Computed values

1. YInS3 (P21/m, No. 11): r2SCAN+rVV10 vibrational contribution to the entropy at 50 K 22.5 J/(mol K), vibrational contribution to the entropy at 100 K 59.0 J/(mol K), vibrational contribution to the entropy at 200 K 120.5 J/(mol K), vibrational contribution to the entropy at 298 K 164.5 J/(mol K), vibrational contribution to the entropy at 600 K 247.5 J/(mol K), vibrational contribution to the entropy at 1000 K 310.5 J/(mol K)
2. PtNi4Al5 (P4/m), -2% biaxial strain in the (001) plane: PBEsol+DMFT γ 9.42 mJ/(mol K²)
3. Y6InS4 (Cmcm, No. 63): DFT-r2SCAN convex hull distance ΔE_hull 0.0 meV/atom, cohesive energy Ec 5.35 eV per atom, total density of states (TDOS) at EF 0.44 per eV per atom, bare Sommerfeld coefficient 11.6 mJ/(mol K²), mass density 4.97 g/cc
4. ZrNb3C4 (Cmmm): PBEsol+DMFT γ 8.568 mJ/(mol K²)
5. YScCu2Ga2 (P-3m1, No. 164): DFT-r2SCAN convex hull distance ΔE_hull 0.0 meV/atom, cohesive energy Ec 4.18 eV per atom, total density of states (TDOS) at EF 0.35 per eV per atom, bare Sommerfeld coefficient 4.98 mJ/(mol K²), mass density 6.24 g/cc
6. WNi4 (I4/m): DFT-r2SCAN vibrational contribution to the entropy at 50 K 7.0 J/(mol K), vibrational contribution to the entropy at 100 K 36.5 J/(mol K), vibrational contribution to the entropy at 200 K 97.5 J/(mol K), vibrational contribution to the entropy at 298 K 141.5 J/(mol K), vibrational contribution to the entropy at 600 K 225.0 J/(mol K), vibrational contribution to the entropy at 1000 K 288.0 J/(mol K)
7. Ni2AuIn (P4/mmm, No. 123): DFT-r2SCAN softest optical mode frequency at q = 0 (negative if unstable) 99.20 cm^-1, directionally averaged linear coefficient of thermal expansion (CTE) at room temperature 13.79 ×10⁻⁶ K⁻¹, mode-averaged Grüneisen parameter at room temperature 2.438, heat capacity Cp at room temperature 99.72 J/(mol K), absolute entropy at 298.15 K 149.92 J/(mol K)
8. AuPd4In (Cmmm): PBEsol+DMFT γ 3.432 mJ/(mol K²)
9. Sc2Ru2Al (Immm, No. 71): PBEsol+DMFT γ 9.050 mJ/(mol K²)
10. Ga2B3P5 (Imm2, No. 44): DFT-PBEsol softest optical mode frequency at q = 0 (negative if unstable) 83.16 cm^-1, directionally averaged linear coefficient of thermal expansion (CTE) at room temperature 3.377 ×10⁻⁶ K⁻¹, mode-averaged Grüneisen parameter at room temperature 0.603, heat capacity Cp at room temperature 181.6 J/(mol K), absolute entropy at 298.15 K 169.8 J/(mol K)
11. CsH2AsO4 (Fdd2, No. 43): DFT-r2SCAN Cv (T = 50 K) 43.2 J/(mol K), Cv (T = 100 K) 69.6 J/(mol K), Cv (T = 200 K) 100.8 J/(mol K), Cv (T = 298 K) 121.6 J/(mol K), Cv (T = 600 K) 157.6 J/(mol K), Cv (T = 1000 K) 177.6 J/(mol K)
12. LaZnIn2 (Cmcm): DFT-r2SCAN convex hull distance ΔE_hull 101 meV/atom, cohesive energy Ec 3.02 eV per atom, total density of states (TDOS) at EF 0.47 per eV per atom, bare Sommerfeld coefficient 4.40 mJ/(mol K²), mass density 7.25 g/cc
13. zinc blende MgO: DFT-PBEsol directionally averaged linear coefficient of thermal expansion (CTE) at room temperature 5.241 ×10⁻⁶ K⁻¹, mode-averaged Grüneisen parameter at room temperature 0.759, heat capacity Cp at room temperature 36.62 J/(mol K), absolute entropy at 298.15 K 29.92 J/(mol K); vs experiment: MgO (Fm-3m): linear thermal expansion coefficient = 13 10⁻⁶/K (mean up to 1000 C), heat capacity = 37.2 J/(mol K) (298 K, microcrystal), standard entropy = 26.95 J/(mol K) (298 K, microcrystal); MgO (phase not stated): Grüneisen parameter = 1.54 (thermal Grüneisen parameter)
14. PrNi4Cd (F-43m): DFT-r2SCAN convex hull distance ΔE_hull 12 meV/atom, total density of states (TDOS) at EF 0.46 per eV per atom, bare Sommerfeld coefficient 6.48 mJ/(mol K²), mass density 9.09 g/cc, net moment of the non-4f electrons 0.75 μB per formula unit
15. CrZn4 (I4/m, No. 87): DFT-r2SCAN convex hull distance ΔE_hull 96 meV/atom, cohesive energy Ec 1.85 eV per atom, total density of states (TDOS) at EF 0.27 per eV per atom, bare Sommerfeld coefficient 3.20 mJ/(mol K²), mass density 7.25 g/cc
16. M'-HoTaO4: DFT-r2SCAN Cv (T = 50 K) 19.2 J/(mol K), Cv (T = 100 K) 49.2 J/(mol K), Cv (T = 200 K) 90.6 J/(mol K), Cv (T = 298 K) 113.4 J/(mol K), Cv (T = 600 K) 138.0 J/(mol K), Cv (T = 1000 K) 145.2 J/(mol K)